1. Ca4Ti3O10 in Pbca: r2SCAN meta-GGA κ-weighted median phonon MFP (r2SCAN, BTE, 300 K) 3.3 nm, Γ_4ph/Γ_total of heat-carrying phonons at 300 K (r2SCAN, BTE) 14.4 %